We ran DFT-HSE06 on a Sr-on-Zr substitution paired with a Sr-on-Zr substitution in monoclinic zirconium dioxide (remark: shallow levels aren't counted) and found that its lowest stable charge state is -4 e.